F3Sb (space group #160) | r2SCAN+D4 | magnetic moment per formula unit 0.00 μB
Ga5Al6 (space group I4/mmm) | r2SCAN | net moment per formula unit 0.00 μB
HfLa2NiO6 (space group #14) | r2SCAN+U | total spin moment 0.00 μB/formula unit
B2 GaRu | OFR2 | total spin moment per formula unit 0.00 μB
Be3Mn4O12SeSi3 (space group #218) | HSE06 (remark: not the ground state) | total magnetic moment 20.00 μB/formula unit
CaLaOs4B4 (space group P4/mmm) | r2SCAN+rVV10 | net moment 0.00 μB per formula unit
FePdPt3 (space group #2) | PBEsol (remark: another spin order may be lower) | magnetic moment 4.2 μB/formula unit
PbSe3V (space group #221) | HSE06 (remark: not the ground state; doubtful) | total spin moment 1.37 μB/formula unit
O5TiW (space group #2) | HSE06 | magnetic moment 0.00 μB per formula unit
Mn2PdNiSb2 (space group P-62m) | PBE (remark: another spin order may be lower) | total spin moment 7.10 μB per formula unit
GeO4Zr (space group #88) | r2SCAN | magnetic moment per formula unit 0.00 μB
AlF6NaSr (space group #216) | PBE | magnetic moment 0.00 μB/formula unit
Cu8GdMg3SbSe12Si4Te3 (space group #6) | r2SCAN (remark: the magnetic order is undecided) | total magnetic moment 7.00 μB per formula unit
N3TaZr (space group #63) | r2SCAN | total magnetic moment 0.00 μB per formula unit
Ru2Si (space group #189) | r2SCAN (remark: the magnetic order is undecided) | magnetic moment 0.15 μB per formula unit
Rh2CdSi (space group P4/mmm) | r2SCAN | net magnetic moment 0.00 μB/formula unit
Li2NiP2 (space group #14) | r2SCAN | net magnetic moment 0.00 μB per formula unit
cubic F6K2Si | PBE | magnetic moment 0.00 μB per formula unit
AsMo8Si15 (space group #99) | r2SCAN | total magnetic moment 0.00 μB per formula unit
CoCrCu2O4 (space group #164) | r2SCAN+U | magnetic moment 0.00 μB per formula unit
Fe3Cu (space group Fm-3m) | PBEsol | total spin moment per formula unit 7.37 μB
LaO4TlZr (space group #129) | r2SCAN+rVV10 | magnetic moment 0.00 μB per formula unit
AuBe5Cu9S20Si5 (space group #82) | r2SCAN | magnetic moment 0.00 μB/formula unit
LiPdAg3 (space group C2/c) | r2SCAN+rVV10 | magnetic moment 0.00 μB/formula unit
CeO4Th (space group #123) | r2SCAN+rVV10 | net magnetic moment 0.00 μB/formula unit
IrSbSe (space group #29) | r2SCAN | net magnetic moment 0.00 μB/formula unit
BrClV (space group #156) | r2SCAN+U+rVV10 | total spin moment per formula unit 0.00 μB
CsFe(SO4)2 (space group P-3) | r2SCAN | total magnetic moment per formula unit 0.00 μB
PrNdCo4 (space group Pmmm) | r2SCAN (remark: 4f moments left out) | net magnetic moment 0.00 μB/formula unit
LaSe6Ta3 (space group #193) | r2SCAN+rVV10 | net magnetic moment per formula unit 0.00 μB
CuNi4Pd4 (space group #139) | PBEsol (remark: the magnetic order is undecided) | net moment per formula unit 3.63 μB
BaFeMn2O9Si2 (space group #5) | r2SCAN+U | net moment 4.00 μB/formula unit